First-principles data

According to HSE06 + spin-orbit coupling, an AlAs/ZnSTe (Te fraction 0.25) heterostructure, strained to GaAs (110) (remark: this method failed a lab check: barrier for electrons) has a conduction band lineup (ZnS₀.₇₅Te₀.₂₅ measured from AlAs) of -0.197 eV.

According to HSE06 + spin-orbit coupling, a ZnCdSe (Zn fraction 0.0625)/Hg₀.₂₅Cd₀.₃₁₂₅Mg₀.₄₃₇₅Se heterostructure, strained to Zn₀.₁₂₅Cd₀.₈₇₅Se (001) has a conduction band lineup (Hg₀.₂₅Cd₀.₃₁₂₅Mg₀.₄₃₇₅Se measured from Zn₀.₀₆₂₅Cd₀.₉₃₇₅Se) of 0.112 eV, a valence band lineup (Zn₀.₀₆₂₅Cd₀.₉₃₇₅Se measured from Hg₀.₂₅Cd₀.₃₁₂₅Mg₀.₄₃₇₅Se) of 0.177 eV, a theoretical band gap of Zn₀.₀₆₂₅Cd₀.₉₃₇₅Se of 1.41 eV and a theoretical band gap of Hg₀.₂₅Cd₀.₃₁₂₅Mg₀.₄₃₇₅Se of 1.70 eV.

At the HSE06 + spin-orbit coupling level, an InAlSb (In fraction 0.125)/GaAsSb (Sb fraction 0.9375) heterostructure, strained to In₀.₁₂₅Al₀.₈₇₅Sb (001) shows a conduction band lineup (GaAs₀.₀₆₂₅Sb₀.₉₃₇₅ measured from In₀.₁₂₅Al₀.₈₇₅Sb) of -0.767 eV, a valence band lineup (In₀.₁₂₅Al₀.₈₇₅Sb measured from GaAs₀.₀₆₂₅Sb₀.₉₃₇₅) of -0.454 eV, a theoretical band gap of In₀.₁₂₅Al₀.₈₇₅Sb of 1.489 eV and a theoretical band gap of GaAs₀.₀₆₂₅Sb₀.₉₃₇₅ of 0.268 eV.

At the HSE06 + spin-orbit coupling level, an InAs/HgCdSe (Hg fraction 0.0625) heterostructure, strained to GaSb (110) (remark: this method failed a lab check: barrier for electrons) shows a conduction band lineup (Hg₀.₀₆₂₅Cd₀.₉₃₇₅Se measured from InAs) of 0.263 eV.

At the HSE06 + spin-orbit coupling level, a CdMgSe (Cd fraction 0.0625)/ZnSeTe (Te fraction 0.625) heterostructure, strained to InP (001) shows a conduction band lineup (ZnSe₀.₃₇₅Te₀.₆₂₅ measured from Cd₀.₀₆₂₅Mg₀.₉₃₇₅Se) of 0.011 eV, a valence band lineup (Cd₀.₀₆₂₅Mg₀.₉₃₇₅Se measured from ZnSe₀.₃₇₅Te₀.₆₂₅) of -1.477 eV, a theoretical band gap of Cd₀.₀₆₂₅Mg₀.₉₃₇₅Se of 3.323 eV and a theoretical band gap of ZnSe₀.₃₇₅Te₀.₆₂₅ of 1.857 eV.

At the HSE06 + spin-orbit coupling level, an AlGaP (Al fraction 0.8125)/AlP heterostructure, strained to AlP (110) shows a conduction band lineup (AlP measured from Al₀.₈₁₂₅Ga₀.₁₈₇₅P) of -0.115 eV, a valence band lineup (Al₀.₈₁₂₅Ga₀.₁₈₇₅P measured from AlP) of 0.120 eV, a theoretical band gap of Al₀.₈₁₂₅Ga₀.₁₈₇₅P of 2.245 eV and a theoretical band gap of AlP of 2.250 eV.

At the HSE06 + spin-orbit coupling level, an AlSb/InGaAs (In fraction 0.875) heterostructure, strained to GaSb (110) shows a conduction band lineup (In₀.₈₇₅Ga₀.₁₂₅As measured from AlSb) of -1.457 eV, a valence band lineup (AlSb measured from In₀.₈₇₅Ga₀.₁₂₅As) of 0.200 eV, a theoretical band gap of AlSb of 1.433 eV and a theoretical band gap of In₀.₈₇₅Ga₀.₁₂₅As of 0.177 eV.

According to HSE06 + spin-orbit coupling, a CdSe/Hg₀.₀₆₂₅Cd₀.₉₃₇₅S₀.₄₃₇₅Te₀.₅₆₂₅ heterostructure, strained to ZnTe (001) has a conduction band lineup (Hg₀.₀₆₂₅Cd₀.₉₃₇₅S₀.₄₃₇₅Te₀.₅₆₂₅ measured from CdSe) of 0.210 eV, a valence band lineup (CdSe measured from Hg₀.₀₆₂₅Cd₀.₉₃₇₅S₀.₄₃₇₅Te₀.₅₆₂₅) of -0.499 eV, a theoretical band gap of CdSe of 1.381 eV and a theoretical band gap of Hg₀.₀₆₂₅Cd₀.₉₃₇₅S₀.₄₃₇₅Te₀.₅₆₂₅ of 1.092 eV.